DFT results

Within PBEsol, PdZrSi2 in Pmc2_1 is found to have a unit cell volume (8 atoms) of 127.9 Å³.
La2As4O8BrCl in I4/mmm was studied in PBEsol, where its volume of the conventional unit cell equals 478.1 Å³, its number of atoms in the cell equals 32 and its volume per atom equals 14.94 Å³.